Formula  Symmetry  Functional  Volume of the conventional unit cell (Z = 4) [Å³]
BaSr2LaIn4  I4/mmm  DFT-HSE06  1098
ZnSnSb2  I-42d  DFT-r2SCAN  504.3